Computed values

| compound | case | functional | transition level ε(-/+) measured from the VBM [eV] | transition level ε(-/+) measured down from the CBM [eV] |
|---|---|---|---|---|
| monoclinic strontium aluminate | point defect H_i | r2SCAN with HSE06 band edges | 4.08 | 1.87 |